Simulation summary

| Crystal | Space group | Case | Functional | Remark | Average electron effective mass [m0] |
|---|---|---|---|---|---|
| Bi3CuO6 | P2/m | - | r2SCAN meta-GGA | - | 2.50 |
| Th₄UO₁₀ | R3̄m | - | r2SCAN+U | - | 5.50 |
| K₃La₂PrO₆ | C2/m | - | r2SCAN meta-GGA | - | 0.81 |
| CsTl₂NbTe₄ | I4̄2m | - | DFT-LDA | doubtful | 0.90 |
| Hf₂Cl₄I₃Br | P1 | - | GAM | - | 2.10 |
| ordered Zr₀.₅Ti₀.₅S₂ | P2/m | isolated sheet, layer count 2 | BEEF-vdW | doubtful | 0.53 |
| K2PdF3Br | Amm2 | - | GAM | - | 1.27 |
| Bi₂FeGaO₆ | Cm | - | r2SCAN+U | - | 0.43 |
| CaZnSnAs₂ | Cmc2₁ | - | r2SCAN meta-GGA | - | 0.44 |
| Li2MgI4 | Cmmm | - | AM05 | - | 0.46 |
| PbSn₂Se₂Te | P3m1 | - | BEEF-vdW | doubtful: the gap is so narrow that the bands may be inverted | 0.13 |
| BiMg₂O₂(AsO₄) | Cmcm | - | r2SCAN meta-GGA | - | 0.88 |
| Na₃LiNp₂O₆ | P1̄ | - | r2SCAN meta-GGA | - | 21.00 |
| Ta₄Os₂NiPdSn₄ | I4̄ | (001) plane strained biaxially by +1.5% | DFT (PBEsol) | - | 0.70 |
| BaAl₂PbO₆ | R3̄ | - | r2SCAN meta-GGA | - | 0.51 |
| Sc₅AlN₆ | P2/m | - | r2SCAN meta-GGA | doubtful | 0.26 |
| ordered AlSb₀.₅As₀.₅ | P4̄m2 | 1:1 superlattice | PBEsol+D3(BJ) | - | 0.13 |
| Na7LiTe4 | P-43m | - | DFT (PBEsol) | - | 0.21 |
| PbSrTi2O6 | P4/mmm | at 6 GPa | optB88-vdW | - | 0.61 |
| Rb₄CaPu₃O₁₂ | Im3̄m | - | r2SCAN meta-GGA | - | 3.30 |
| thionyl dichloride | P2₁/c | at 2 GPa | rev-vdW-DF2 | doubtful | 1.90 |
| PbZnTe2 | R3m | - | DFT-LDA | - | 0.27 |
| Cs2VBr5 | I4mm | - | r2SCAN+U+rVV10 | - | 22.00 |
| La₂NHTe | I4̄m2 | - | r2SCAN meta-GGA | - | 0.57 |
| Ba₃Sc₂Ge₄O₁₄ | C2 | - | r2SCAN meta-GGA | - | 0.48 |
| K₃Sc₃SnS₈ | R3̄m | - | r2SCAN meta-GGA | - | 0.37 |
| SrCaVF6 | P-31c | - | r2SCAN+U | - | 0.57 |
| LiPtIO6 | P-31c | - | r2SCAN meta-GGA | - | 2.00 |
| Cs₆AuH₅ | C2/m | - | r2SCAN+rVV10 | - | 0.49 |
| CsLiMgO₂ | C2/m | - | r2SCAN meta-GGA | - | 0.44 |
| Ba₃FeN₃ | P6₃/m | - | r2SCAN meta-GGA | - | 2.10 |
| ordered Mg₀.₈Zn₀.₂S | R3m | - | DFT (PBEsol) | - | 0.23 |